Computed values

* ZrPd2Cu [Pmmn, orthorhombic]: MACE-MPA-0 (machine-learned potential) volume of the unit cell 128.3 Å³, number of formula units Z 2, volume per atom 16.04 Å³
* Sn3PbS8 [R-3, rhombohedral]: DFT (PBEsol) unit cell volume (hexagonal axes) 923.5 Å³, number of formula units Z 3, volume per atom 25.65 Å³
* SnGe2C3 [Imm2, orthorhombic]: r2SCAN meta-GGA unit cell volume (12 atoms) 158.3 Å³, volume per atom 13.20 Å³
* Ti6SiSn2 [P-62m]: r2SCAN+SOC cell volume (9 atoms) 160.8 Å³, volume per atom 17.87 Å³
* Nb2SiN [Amm2, orthorhombic]: r2SCAN meta-GGA volume of the unit cell (Z = 6) 338.4 Å³
* LaRhCu [Imma, orthorhombic]: r2SCAN meta-GGA cell volume V 219.7 Å³, number of formula units Z 4, volume per atom 18.31 Å³
* tetragonal H4NBr: r2SCAN+D3(BJ) cell volume (12 atoms) 130.0 Å³
* Fe3Ni12Zn [Im-3m]: r2SCAN meta-GGA unit cell volume (Z = 2) 348.2 Å³
* Li2MgSiSe4 [I-4, tetragonal]: r2SCAN50 cell volume V 372.5 Å³, number of atoms in the cell 16
* LaNiIrGa2 [P4/nmm, tetragonal]: r2SCAN meta-GGA cell volume V (10 atoms) 180.2 Å³, volume per atom 18.02 Å³
* InBiSe2 [R3m, rhombohedral]: PET-OMAD-S (machine-learned potential) volume of the unit cell (hexagonal axes, Z = 3) 335.0 Å³, volume per atom 27.92 Å³
* Zn4SSe2Te [R3m, rhombohedral]: Stillinger-Weber (force field) conventional cell volume (hexagonal axes) 568.6 Å³, number of formula units Z 3, volume per atom 23.69 Å³
* Be3N [P6322, hexagonal]: r2SCAN meta-GGA cell volume 61.60 Å³, number of formula units Z 2, volume per atom 7.700 Å³
* Zn2SbBr [R-3m]: PET-OMat-S (machine-learned potential) volume of the conventional unit cell (hexagonal axes) 290.8 Å³, number of formula units Z 3
* Pb6Se5S [P-62m, hexagonal]: DFT (PBEsol) volume of the conventional unit cell 339.8 Å³, number of formula units Z 1
* NaC2O2 [C2/m]: DFT (PBEsol) unit cell volume (20 atoms) 256.8 Å³
* SrCa2IrO6 [P21/c, monoclinic]: r2SCAN meta-GGA conventional cell volume 273.0 Å³, number of atoms in the cell 20
* Mg3SeTe2 [C2/m, monoclinic]: PET-MAD-S 1.6 (machine-learned potential) unit cell volume (24 atoms) 583.7 Å³
* Ti2VAu [P42/mmc, tetragonal]: r2SCAN+SOC volume of the unit cell 124.3 Å³, number of atoms in the cell 8
* HfNF [Pbcm, orthorhombic]: HSE06 hybrid DFT volume of the unit cell 151.4 Å³, number of atoms in the cell 12, volume per atom 12.62 Å³
* SmTaON2 [P212121]: r2SCAN meta-GGA cell volume V (Z = 4) 254.6 Å³
* KLaHf2O6 [Amm2]: DFT (PBEsol) cell volume V 272.7 Å³, number of formula units Z 2, volume per atom 13.63 Å³
* LaPtPdAl2 [P4/nmm]: PET-OMat-S (machine-learned potential) unit cell volume (10 atoms) 197.9 Å³
* YB6 [Pm-3m]: CHGNet 0.3.0 (machine-learned potential) cell volume 69.04 Å³, number of atoms in the cell 7
* MoMnIrGe [Imm2, orthorhombic]: r2SCAN+rVV10 (remark: doubtful) conventional cell volume (Z = 2) 111.3 Å³, volume per atom 13.91 Å³
* FeCo5 [P-62m]: r2SCAN meta-GGA conventional cell volume 65.16 Å³, number of atoms in the cell 6
* FeCo3Pd4Ni6 [Pm]: r2SCAN+rVV10 conventional cell volume 168.6 Å³, number of formula units Z 1
* NaCd2AlS4 [I-42m, tetragonal]: DFT (PBEsol) unit cell volume (16 atoms) 377.4 Å³
* V2Ru [C2/m, monoclinic]: HSE06 hybrid DFT volume of the unit cell (6 atoms) 77.86 Å³
* Zr4Zn3In [P4/mmm]: SevenNet-0 (machine-learned potential) unit-cell volume 157.0 Å³, number of formula units Z 1
* RbCuVN2 [P-4m2, tetragonal]: SevenNet-0 (machine-learned potential) unit-cell volume (Z = 1) 80.75 Å³, volume per atom 16.15 Å³
* NbAsO5 [P4/nmm, tetragonal]: MS1 cell volume V (14 atoms) 187.2 Å³